DFT results

We ran r2SCAN + SOC on holes in rock-salt GeSe [Fm-3m] (remark: The undoped crystal's own electrons and holes change the coefficient by 10 μV/K or more up to 10¹⁸ per cm³ at 300 K, up to 10¹⁹ at 600 K and up to 10¹⁹ at 900 K, and the second set's often at heavier doping and lower temperature too. Those values hang on the gap, and on giving electrons and holes the same relaxation time. r2SCAN usually makes a gap too narrow. HSE06 gives these bands a gap of 0.14 eV) and found that its maximum S²σ/τ at 300 K is 19 ×10¹⁰ W/(m K² s), its maximum S²σ/τ at 600 K is 84 ×10¹⁰ W/(m K² s) and its maximum S²σ/τ at 900 K is 150 ×10¹⁰ W/(m K² s).

We ran r2SCAN+rVV10 on Cs4OAt2 [#139] and found that its conduction-band effective mass parallel to the ab plane is 0.31 mₑ and its electron mass parallel to the c-axis is 0.37 mₑ.

We ran r2SCAN on AgCu2GaS4 [#31] (remark: metallic, and in good metals electrons carry most of the heat) and found that its bulk/shear modulus ratio is 3.99, its v_l is 4.75 km/s, its shear-wave speed c_s is 2.06 km/s, its average sound speed v_avg is 2.32 km/s, its Debye temperature θ_D is 258 K and its lower limit of lattice thermal conductivity is 0.69 W/mK.

We ran r2SCAN on Y3Mg3IrCuAu [#174] and found that its avg. Bader charge (Y) is 1.59 e, its avg. Bader charge (Mg) is 1.33 e, its avg. Bader charge (Ir) is -3.31 e, its avg. Bader charge (Cu) is -2.99 e and its avg. Bader charge (Au) is -2.46 e.

We ran r2SCAN on SrPd2Al [#59] and found that its resistivity at 300 K with current parallel to a is 7.3 μΩ·cm, its b-axis resistivity at 300 K is 8.6 μΩ·cm and its resistivity parallel to c at 300 K is 45 μΩ·cm.

When Fe2Rh3Pd [#123] is calculated with r2SCAN, the electric field gradient V_zz at Fe is 0.91 ×10²¹ V/m², the quadrupole asymmetry parameter for iron is 0.00, the electric field gradient V_zz at Pd is -1.38 ×10²¹ V/m², the quadrupole asymmetry parameter for palladium is 0.00, the Pd quadrupolar coupling magnitude is 22.1 MHz and the highest-frequency Pd NQR line is 6.62 MHz.

When YMg2Ag2 [#164] is calculated with r2SCAN, the unscreened Drude plasma energy is 4.88 eV, the smallest principal Drude plasma energy ħω_p is 4.27 eV, the lowest plasmon energy is 10.00 eV, the quasi-static Q_LSPR (−ε_1/ε_2) at 633 nm is 0.32, the solar absorptivity of the opaque material is 40 % and the daylight transmittance of a 10 nm film is 32 %.

We ran r2SCAN+rVV10 on KInSe2 [#15] and found that its elastic constant C44 is 3.9 GPa, its elastic constant C55 is 4.8 GPa, its elastic constant C66 is 21.8 GPa, its elastic constant C15 is 3.5 GPa, its elastic constant C25 is 2.5 GPa and its elastic constant C35 is 6.1 GPa.

We ran r2SCAN with HSE06 band edges on iron incorporated on the antimony sublattice (FeSb) in SbO(AsO4) [#19] and found that its unpaired electron number in the q = +1 state is 4, its unpaired electron number in the q = 0 state is 3 and its unpaired electron number in the q = -2 state is 5.

We ran r2SCAN+rVV10 on C20H15NO3 [#2] and found that its energy above the hull (EAH) is 175 meV per atom, its atomization energy per atom is 5.35 eV atom⁻¹ and its ρ is 1.44 g/cm3.

We ran PBEsol+SOC on Pu4BiPb3 [#221] (remark: not the ground state) and found that its computed bandgap is 0.0 eV.

When Sc2O2(SeO3) [#14] (T = 300 K) is calculated with r2SCAN, the lattice thermal conductivity along the a axis is 3.6 W/mK, the lattice thermal conductivity κ_l in the b direction is 4.2 W/mK and the c-axis lattice thermal conductivity is 3.4 W/mK.

We ran rigid-ion Morse (force field) on ZnTiGeO5 [C2/c] and found that its lowest optical phonon frequency at Γ (imaginary shown as negative) is 36.43 cm^-1.

When ScNbCo2Bi2 [#31] is calculated with r2SCAN + SOC (remark: The undoped crystal's own electrons and holes change the coefficient by 10 μV/K or more up to 10¹⁹ per cm³ at 900 K, and the second set's often at heavier doping and lower temperature too. Those values hang on the gap, and on giving electrons and holes the same relaxation time. HSE06 gives these bands a gap of 1.01 eV), the σ_aa/τ at zero doping and T = 600 K is 0.0042 ×10¹⁸ per Ω m s, the σ_aa/τ at zero doping and T = 900 K is 0.11 ×10¹⁸ per Ω m s, the intrinsic σ/τ along b at 600 K is 0.00094 ×10¹⁸ per Ω m s, the intrinsic σ/τ along b at 900 K is 0.030 ×10¹⁸ per Ω m s, the ratio of c-axis electrical conductivity to relaxation time at 600 K without doping is 0.0026 ×10¹⁸ per Ω m s and the ratio of c-axis electrical conductivity to relaxation time at 900 K without doping is 0.074 ×10¹⁸ per Ω m s.

We ran r2SCAN on SrCa3Zn4 [#123] and found that its density of states at the Fermi energy is 0.64 per eV per atom.

We ran r2SCAN+rVV10 on Bi(SH)S [#62] and found that its H quadrupolar coupling magnitude is 0.140 MHz and its highest-frequency H NQR line is 0.106 MHz.

When YH2Br [#166] is calculated with r2SCAN+rVV10, the electron effective mass m* is 0.84 mₑ.

We ran r2SCAN on BaNi2N2 [#140] and found that its volume per atom is 16 A^3/atom.

When bixbyite-type Sc2O3(110) covered by Au(111) is calculated with r2SCAN+rVV10, the interfacial distance is 2.24 angstrom.

We ran r2SCAN on Li2MgSi [P-43m] (at 300 K) and found that its frequency at 50% cumulative lattice thermal conductivity is 84 cm^-1 and its frequency at 90% cumulative lattice thermal conductivity is 213 cm^-1.

When Fd-3m YIr2(110) on Pnma LaRhO3(100) is calculated with r2SCAN+rVV10, the closest atomic contact across the interface is 2.02 angstrom and the interfacial dipole shift is 0.174 eV.

When CrIrPd2 [P4/mmm] is calculated with r2SCAN, the minimum Cr–Ir interatomic distance is 2.72 angstrom and the NN Pd–Pd separation is 2.72 angstrom.

We ran r2SCAN+rVV10 with HSE06 band edges on cobalt incorporated on the lead sublattice (CoPb) in rock-salt PbTe [#225] (optimal growth conditions for forming the defect) and found that its energy of formation for net charge -3 with the electron chemical potential at the VBM is 4.67 eV.

When Sc3Pd2Si4 [#12] is calculated with r2SCAN, the avg. Bader charge (Sc) is 1.57 e, the avg. Bader charge (Pd) is -1.10 e and the avg. Bader charge (Si) is -0.63 e.

When interstitial S in CaAl4S7 [Pmn21] is calculated with HSE06, the charge-state transition level (2+/0) referenced to the VBM is 1.34 eV, the charge-state transition level (2+/0) under the CBM is 3.18 eV, the charge-state transition level (0/2−) referenced to the VBM is 2.67 eV and the charge-state transition level (0/2−) under the CBM is 1.85 eV.

When Ba5SnS6 [#12] is calculated with r2SCAN+rVV10, the elastic constant C44 is 36.3 GPa, the elastic constant C55 is 36.4 GPa, the elastic constant C66 is 26.3 GPa, the elastic constant C15 is -13.9 GPa, the elastic constant C25 is 13.4 GPa and the elastic constant C35 is -0.1 GPa.

When BaN6 [#70] is calculated with r2SCAN (remark: without LO-TO splitting), the highest-frequency Γ mode without LO–TO splitting is 2163 cm^-1.

We ran r2SCAN+rVV10 on CaSb2 [P21/m] and found that its plasma frequency is 2.39 eV, its root-mean-square Fermi velocity is 5.56 ×10⁵ m/s, its figure of merit ρ_0λ is 52.8 ×10⁻¹⁶ Ω m², its minimum unscreened plasma frequency is 1.36 eV, its ħω_p (max) is 2.78 eV and its figure of merit ρλ along the optimal transport axis is 40.4 ×10⁻¹⁶ Ω m².

We ran r2SCAN on YNi2Ga [#194] and found that its elastic constant C11 is 207 GPa, its elastic constant C12 is 95.3 GPa, its elastic constant C13 is 56.0 GPa, its elastic constant C33 is 127 GPa and its elastic constant C44 is 35.0 GPa.

We ran MACE-MPA-0 (machine-learned potential) on MgTaRuAu [#216] and found that its volume per atom is 16 A^3/atom.

We ran r2SCAN on Ca2LaNi [Amm2] and found that its Ni quadrupolar coupling magnitude is 31.0 MHz and its highest-frequency Ni NQR line is 15.7 MHz.

When NiMoH6 [#166] is calculated with PBEsol (remark: without LO-TO splitting), the highest-frequency Γ mode without LO–TO splitting is 1676 cm^-1.